Calculated properties

* NaCuCdF6 [P-31c]: DFT (r2SCAN) Cu local moment 1.22 μ_B, F local moment 0.13 μ_B
* V4Cr2Si3C3 [C2/c]: DFT (r2SCAN) chromium electric field gradient (Vzz) -1.33 ×10²¹ V/m², η of the EFG at Cr 0.15, unsigned quadrupole coupling constant (QCC) of Cr 4.84 MHz, highest nuclear quadrupole resonance frequency of chromium 2.43 MHz
* Cd4MgSTe4 [Cm]: PET-OMAD-S (machine-learned potential) atomic volume 32 Å³/atom
* BaSrMg2F8 [I-4]: DFT (r2SCAN) barium electric field gradient (Vzz) -4.25 ×10²¹ V/m², η of the EFG at Ba 0.00, unsigned quadrupole coupling constant (QCC) of Ba 24.3 MHz, highest nuclear quadrupole resonance frequency of barium 12.1 MHz, strontium electric field gradient (Vzz) -1.48 ×10²¹ V/m², η of the EFG at Sr 0.00
* CaPtO3 [Cmcm]: HSEsol bulk elastic modulus 184 GPa
* Y2PdAu [P4/mmm]: DFT (r2SCAN) imaginary part of the dielectric constant due to interband transitions at 0.5 eV 41, imaginary part of the dielectric constant due to interband transitions at 0.75 eV 19, imaginary part of the dielectric constant due to interband transitions at 1 eV 14, imaginary part of the dielectric constant due to interband transitions at 1.25 eV 8.5, imaginary part of the dielectric constant due to interband transitions at 1.5 eV 5.9, imaginary part of the dielectric constant due to interband transitions at 2 eV 6.2
* Rb2SrAs2O7 [C2/c]: r2SCAN shifted to the HSE06 gap long-wavelength refractive index 1.64, electronic dielectric constant 2.68, n(589 nm) 1.65, long-wavelength Δn 0.030, birefringence Δn at 589 nm 0.031, Abbe number 55
* Zr2ZnSi2 [C2/m]: DFT (r2SCAN) L* 76, CIELAB a* 0.00, CIELAB yellow-blue coordinate b* 3, chroma (C*ab) 3
* TaNiIrPt [I-4m2]: DFT (r2SCAN) tantalum electric field gradient (Vzz) -10.8 ×10²¹ V/m², η of the EFG at Ta 0.00, unsigned quadrupole coupling constant (QCC) of Ta 831 MHz, highest nuclear quadrupole resonance frequency of tantalum 178 MHz, nickel electric field gradient (Vzz) -3.59 ×10²¹ V/m², η of the EFG at Ni 0.00
* Li2CaB6Te2 [Aea2]: r2SCAN+rVV10 atomic volume 16 Å³/atom
* Au5Zn3 [Cmmm]: DFT (r2SCAN) plasma frequency ωp 7.51 eV, rms Fermi velocity ⟨v_F²⟩^(1/2) 11.7 ×10⁵ m/s, bulk resistivity × electron mean free path 10.6 ×10⁻¹⁶ Ω m², ħω_p,min 7.08 eV, Drude plasma energy (maximum over directions) 8.07 eV, ρ0λ along the best axis 9.63 ×10⁻¹⁶ Ω m²
* Co2PtCu2 [C2/m], Ag substituting for Cu, 1 in 14: DFT (r2SCAN) (remark: doubtful: the cells may differ in a second way, such as a distortion that only some of them made, so their differences needn't come from the stated change) density of states N(E) averaged over approximately EF ± 0.4 eV 0.649 states/eV per atom, spin polarization ratio near the Fermi energy -51.51 %, total magnetization of the cell 27.67 μ_B, maximum atom-resolved spin moment 2.050 μ_B
* ZrS3 [Cmcm]: r2SCAN+rVV10 energy above the convex hull 7 meV/atom, E_coh per atom 5.23 eV/atom, mass per unit volume 3.65 g/cm³; vs experimental value: ZrS3 (monoclinic, P21/m): density = 3.66 g/cm³ (298 K)
* GeSiC [P3m1], 3 GPa: PET-OMat-S (machine-learned potential) atomic volume 14 Å³/atom
* TaNi2Sb2 [Pnma]: r2SCAN+rVV10 optical dielectric constant (real part, 633 nm) 12, ε″(633 nm) 16
* SrLaCuSi3 [Fmmm]: DFT (r2SCAN) shear modulus 59.2 GPa, modulus of elasticity 142 GPa, Poisson's ratio σ 0.20, mass per unit volume 4.73 g/cm³, hydrostatic bulk modulus 78.1 GPa, universal anisotropy index (5G_V/GR + KV/KR − 6) 0.14
* K2MnCl4F2 [C2/m]: r2SCAN+U number of electrons in occupied 2p states per F atom 5.6, occupied F 2p band centre relative to the VBM -3.14 eV
* LaCu2Sn2 [P4/nmm]: DFT (r2SCAN) mean Bader basin volume V_Bader of La 23.5 Å^3, mean Bader basin volume V_Bader of Cu 16.9 Å^3, mean Bader basin volume V_Bader of Sn 25.0 Å^3
* Zr3N2 [R-3c]: DFT (r2SCAN) C11 369 GPa, C12 130 GPa, C13 121 GPa, C33 379 GPa, C44 121 GPa, C14 -1.4 GPa
* Cs2InAlCl6 [Fm-3m]: r2SCAN+rVV10 density of states effective mass for electrons 1.1 mₑ, Nc at 300 K 2.9e+19 per cm³, splitting between the lowest and second-lowest conduction bands 1.57 eV, effective hole mass 1.1 mₑ, hole DOS mass mdh 5.5 mₑ, NV (300 K) 3.2e+20 per cm³
* Ba3Sb2O7 [I4/mmm]: DFT (r2SCAN) total DOS at the Fermi energy calculated with SOC 0.14 per eV per atom
* CuGa3As2Se2 [P-4m2]: hybrid DFT (HSE06) (remark: without LO-TO splitting) highest-frequency Γ mode without LO–TO splitting 282 1/cm
* SrYAgSe3 [P21/m]: r2SCAN+rVV10 average on-site IFC (Ag) 67 N/m, average on-site IFC (Sr) 62 N/m, average on-site IFC (Y) 119 N/m, average on-site IFC (Se) 92 N/m
* ScMgAuGa [F-43m]: DFT (r2SCAN) D(EF) 0.29 per eV per atom
* BaMgBe2F8 [C2/m]: DFT (r2SCAN) electron effective mass m* 0.62 mₑ
* LaFeRuP2 [I-4m2]: DFT (r2SCAN) D(EF) 0.71 per eV per atom
* CsPdHBr6 [P-1]: r2SCAN+rVV10 atomic volume 31 Å³/atom
* Li3RaAs2 [C2/m]: DFT (r2SCAN) number of electrons in occupied 4s states per As atom 1.7, occupied As 4s band centre relative to the VBM -9.74 eV, number of electrons in occupied 4p states per As atom 4.7, occupied As 4p band centre relative to the VBM -1.78 eV
* Ag2HgGeSe2Te2 [P1], P1 ordering, 67% unlike pairs: PET-OMat-S (machine-learned potential) ΔE vs. C2 order -1.434 meV/atom
* YAlTiO5 [Pbam], CB electrons: r2SCAN+SOC Seebeck coefficient at 600 K and a carrier concentration of 1e+18 cm⁻³ -673 μV K⁻¹, Seebeck coefficient at 600 K and a carrier concentration of 1e+19 cm⁻³ -475 μV K⁻¹, Seebeck coefficient at 600 K and a carrier concentration of 1e+20 cm⁻³ -280 μV K⁻¹, Seebeck coefficient at 600 K and a carrier concentration of 1e+21 cm⁻³ -107 μV K⁻¹
* Sc2Mg5Zr [Amm2]: DFT (r2SCAN) average Bader charge of Sc 0.90 e, average Bader charge of Mg 0.58 e, average Bader charge of Zr -4.70 e
* Al on CdSe(0001): DFT (r2SCAN) areal energy density of the interface 0.312 J m⁻²